Calculated properties

r²SCAN gives ordered MoAs$_{0.5}$P$_{1.5}$ [Cm, #8] a width of hyperbolic range of 0.03 eV and a mean interband ε2 from 800 to 2500 nm of 9.3. r²SCAN predicts that CuAl [Cmcm, #63] has a width of hyperbolic range of 0.00 eV and a mean interband ε2 from 800 to 2500 nm of 27. r²SCAN predicts that Sr$_2$Mg$_2$Au [C2/c, #15] has a width of hyperbolic range of 0.00 eV and a mean interband ε2 from 800 to 2500 nm of 37. r²SCAN gives SrAg$_4$In$_4$ [I4/m, #87] a width of hyperbolic range of 0.00 eV and a mean interband ε2 from 800 to 2500 nm of 46. r²SCAN gives SrCuZnAl [R3m, #160] a width of hyperbolic range of 0.00 eV and a mean interband ε2 from 800 to 2500 nm of 20. r²SCAN predicts that Ca$_2$Ni$_3$Sn$_2$ [Pmma, #51] has a width of hyperbolic range of 0.00 eV and a mean interband ε2 from 800 to 2500 nm of 31. r²SCAN gives La2ZnGa4Al3 [P-4m2] a width of hyperbolic range of 0.00 eV and a mean interband ε2 from 800 to 2500 nm of 45. r²SCAN predicts that Hf4Ir3Zn [I4/mmm] has a width of hyperbolic range of 0.00 eV and a mean interband ε2 from 800 to 2500 nm of 33. r²SCAN predicts that ScMg$_2$Ir$_2$ [Cmmm, #65] has a width of hyperbolic range of 0.00 eV and a mean interband ε2 from 800 to 2500 nm of 25. r²SCAN gives ZrNbPd$_{14}$ [P4/mmm, #123] a width of hyperbolic range of 0.00 eV and a mean interband ε2 from 800 to 2500 nm of 39. r²SCAN gives HfTaMo$_2$ [P4/mmm, #123] a width of hyperbolic range of 0.00 eV and a mean interband ε2 from 800 to 2500 nm of 33. r²SCAN gives YSc$_2$Ir$_9$ [R$\bar{3}$m, #166] a width of hyperbolic range of 0.00 eV and a mean interband ε2 from 800 to 2500 nm of 65. r²SCAN predicts that SrPt$_2$B [P6$_2$22, #180] has a width of hyperbolic range of 0.00 eV and a mean interband ε2 from 800 to 2500 nm of 30. r²SCAN predicts that Ta2AuC [R-3m] has a width of hyperbolic range of 0.00 eV and a mean interband ε2 from 800 to 2500 nm of 22. r²SCAN gives Ni$_6$Si$_2$P [P$\bar{6}$2m, #189] a width of hyperbolic range of 0.00 eV and a mean interband ε2 from 800 to 2500 nm of 23. r²SCAN gives Y$_2$PtCu [Pmn2$_1$, #31] a width of hyperbolic range of 0.00 eV and a mean interband ε2 from 800 to 2500 nm of 41. r²SCAN predicts that YbCu$_2$ [Imma, #74] has a width of hyperbolic range of 0.00 eV and a mean interband ε2 from 800 to 2500 nm of 50. r²SCAN gives K$_2$RhN$_2$ [P$\bar{3}$m1, #164] a width of hyperbolic range of 1.82 eV and a mean interband ε2 from 800 to 2500 nm of 0.02. r²SCAN predicts that Sr$_4$Au$_3$Ge [Pmm2, #25] has a width of hyperbolic range of 0.00 eV and a mean interband ε2 from 800 to 2500 nm of 25. r²SCAN predicts that Y$_2$Rh$_4$ZnGa$_3$ [P$\bar{4}$m2, #115] has a width of hyperbolic range of 0.00 eV and a mean interband ε2 from 800 to 2500 nm of 41. r²SCAN predicts that SrPdPtSn [R3m] has a width of hyperbolic range of 0.65 eV and a mean interband ε2 from 800 to 2500 nm of 9.8. r²SCAN predicts that La$_3$Au$_8$In$_3$ [Immm, #71] has a width of hyperbolic range of 0.00 eV and a mean interband ε2 from 800 to 2500 nm of 54. r2SCAN+rVV10 predicts that Sn4As3 [R-3m] has a width of hyperbolic range of 0.00 eV and a mean interband ε2 from 800 to 2500 nm of 46. r²SCAN gives Ta$_4$Nb$_3$Au [Pmmm, #47] a width of hyperbolic range of 0.00 eV and a mean interband ε2 from 800 to 2500 nm of 61.